Calculated properties

AcIr3Ge2 (space group P6/mmm) by r2SCAN meta-GGA => Fermi-level density of states 0.22 per eV per atom
monoclinic Sr5LaTe6 (space group C2/m) by r2SCAN+rVV10 => Fermi-level density of states 0.25 per eV per atom
La7Sn3C2 (space group Cmmm) by r2SCAN meta-GGA => Fermi-level density of states 0.56 per eV per atom
monoclinic PtIrO4 (space group P2/m) by r2SCAN meta-GGA => Fermi-level density of states 0.25 per eV per atom
NiPd4Al (space group Cmmm) by r2SCAN meta-GGA => Fermi-level density of states 0.51 per eV per atom
trigonal VOSe (space group P3m1) by r2SCAN+rVV10 => Fermi-level density of states 0.61 per eV per atom
cubic HfFe4P12 (space group Im-3) by r2SCAN meta-GGA => Fermi-level density of states 0.051 per eV per atom
tetragonal Y4RhAu3 (space group P4/mmm) by r2SCAN meta-GGA => Fermi-level density of states 0.56 per eV per atom
hexagonal Zr6NiAs2 (space group P-62m) by r2SCAN meta-GGA => Fermi-level density of states 0.73 per eV per atom
tetragonal Mg2AgAu2 (space group P4/mbm) by r2SCAN meta-GGA => Fermi-level density of states 0.31 per eV per atom
BaCa2PdO5 (space group Immm) by r2SCAN meta-GGA => Fermi-level density of states 0.056 per eV per atom
tetragonal Sc3In2Al (space group P4/mmm) by r2SCAN meta-GGA => Fermi-level density of states 0.53 per eV per atom
RhIn4 (space group P4/mmm) by r2SCAN meta-GGA => Fermi-level density of states 0.54 per eV per atom
rhombohedral Cu2Au4ZnIn (space group R-3m) by r2SCAN meta-GGA => Fermi-level density of states 0.27 per eV per atom
hexagonal Ta4C2SbAs (space group P-6m2) by r2SCAN meta-GGA => Fermi-level density of states 0.43 per eV per atom
La21Mn8C12Sb7 (space group Fm-3m) by r2SCAN meta-GGA => Fermi-level density of states 0.50 per eV per atom
eta-Mo3Mn3C by r2SCAN meta-GGA => Fermi-level density of states 0.52 per eV per atom
monoclinic Sc3Cu4Zn2 (space group C2/m) by r2SCAN meta-GGA => Fermi-level density of states 0.59 per eV per atom
tetragonal VMnPd14 (space group P4/mmm) by r2SCAN meta-GGA => Fermi-level density of states 1.01 per eV per atom
orthorhombic CoRh2Ir (space group Pmmm) by r2SCAN meta-GGA => Fermi-level density of states 1.15 per eV per atom
monoclinic Ba3Mg7In4 (space group C2/m) by r2SCAN meta-GGA => Fermi-level density of states 0.53 per eV per atom
rhombohedral Sr3CaY3Te8 (space group R-3m) by r2SCAN+rVV10 => Fermi-level density of states 0.23 per eV per atom
tetragonal Sr2Pd4AgBi3 (space group P-4m2) by r2SCAN+rVV10 => Fermi-level density of states 0.44 per eV per atom
tetragonal Ti3Ir4In (space group P4/mmm) by r2SCAN meta-GGA => Fermi-level density of states 0.47 per eV per atom